DFT results

ordered Hg0.2Cd0.8Te (space group R3m) by r2SCAN+rVV10 => K_0 43 GPa
Ca2Mn3AgGe4 (space group C222) by SevenNet-l3i5 (machine-learned potential) => K_0 60 GPa
Y4ZnIn (space group P4/mmm) by r2SCAN meta-GGA => K_0 53 GPa
ZnFe4SiO8 (space group Imm2) by r2SCAN+U => K_0 180 GPa
MnPd5P (space group P4/mmm) by DFT (PBEsol) => K_0 188 GPa
CaIn2Ge (space group P4/mmm) by r2SCAN meta-GGA => K_0 50 GPa
GdTaO4 (space group P2/c) by r2SCAN+rVV10 => K_0 165 GPa
Mg4PdHg2 (space group R-3m), in the Mg4PdZn2 lattice by HSE06 hybrid DFT => K_0 82 GPa
NaLiO (space group Pnma) by r2SCAN meta-GGA => K_0 65 GPa
ZrNb6Sn6 (space group P6/mmm) by r2SCAN meta-GGA => K_0 119 GPa
Sr3Ga2Sn4 (space group C2/m) by r2SCAN meta-GGA => K_0 40 GPa
TaNbCAs (space group P63mc) by r2SCAN meta-GGA => K_0 224 GPa